Computed values

| Compound | Symmetry | Method | DOS at EF [per eV per atom] |
|---|---|---|---|
| Ag3 Al2 Zn3 | C2/m | r²SCAN | 0.23 |